DFT results

We ran DFT-HSE06 on HgCd2S3 (Cmc21) and found that its computed direct band gap is 1.61 eV, its computed fundamental gap including spin–orbit effects is 1.60 eV and its computed minimum vertical band gap in the presence of SOC is 1.60 eV.
We ran r²SCAN+rVV10 on Ba2NF (10-11) [R-3m] with a BaSnF6 (01-12) [R-3] overlayer and found that its work of separation is 0.65 J/m², its shortest interatomic distance across the interface is 2.51 Å and its interfacial dipole is 1.43 eV.
When LiSrB9O15 (R3c) is calculated with DFT-r2SCAN, the pressure derivative of the band gap is 66.2 meV/GPa, the computed dE_g/d ln V is -2.76 eV, the computed direct-gap volume deformation potential aV is -2.76 eV and the B is 41.7 GPa.
We ran DFT-r2SCAN on NdRh3Si2 (P6/mmm) and found that its ε1 at 633 nm is 1.1 and its ε2 at 633 nm is 17.
When Ba2TlO3Br (P4/nmm) is calculated with PBEsol+D3(BJ) (remark: doubtful: it includes the strain energy of another functional's geometry), the formation energy is -2.21 eV/atom.
When C16H17NO4SZn (P21) is calculated with r²SCAN+rVV10, the formation energy is -0.26 eV/atom.
We ran DFT-HSE06 on a thin (100)-oriented layer of chromium monoboride (~9 Å thick) and found that its density of states N(E) averaged over approximately EF ± 0.2 eV is 0.475 states/eV per atom.
When the V_Al (q = 0) defect in La5GaAl2 (I4/mcm) (supercell size: 32 atoms, reference: pure elements) is calculated with DFT-PBEsol, the energy of formation is 1.39 eV.
We ran DFT-r2SCAN on Sr2Ag6Zn3 (R-3c) and found that its perceptual lightness L* is 88, its a* coordinate in CIELAB color space is -1, its CIE 1976 b* coordinate is 1 and its CIELAB chroma is 1.
We ran WC on wurtzite GaN (P63mc) (+1% biaxial strain in the (10-10) plane) and found that its total energy per atom referenced to zero strain is 2.795 meV atom⁻¹ and its direction-averaged in-plane stress σip (positive for tension) is 3.832 GPa.
We ran DFT-r2SCAN on the (001) surface of Rh2TeO6 (P42/mnm) (ending in half a plane of TeO2 over RhO2) and found that its direction-averaged surface stress (tensile positive) is 1.5 N/m.
When ordered Cs0.5Li0.5AcS2 (Cmcm) is calculated with r²SCAN+rVV10, the computed Eg is 2.50 eV.
We ran r²SCAN+U on MnV2(PO4)3 (C2/c) and found that its magnitude of CQ(V) is 9.85 MHz and its highest-frequency V NQR line is 2.10 MHz.
We ran DFT-r2SCAN on ScZnInSn (Pmmm) and found that its hyperbolic bandwidth is 0.00 eV and its average interband ε₂ between 800 and 2500 nm is 34.
We ran DFT-r2SCAN on Mg3Rh3Ga2B (P-62m) and found that its principal EFG component Vzz at the Mg site is -0.44 ×10²¹ V/m², its asymmetry parameter of the electric field gradient at Mg is 0.32, its magnitude of CQ(Mg) is 2.13 MHz, its highest-frequency Mg NQR line is 0.626 MHz, its principal EFG component Vzz at the Rh site is -2.84 ×10²¹ V/m² and its asymmetry parameter of the electric field gradient at Rh is 0.49.
We ran PET-OMat-S+D3(BJ) (machine-learned potential) on scandium(III) iodide (R-3) ((0001) plane strained biaxially by +1.5%) and found that its frequency of the lowest Γ-point optical mode (negative values denote imaginary frequencies) is 41.34 cm^-1.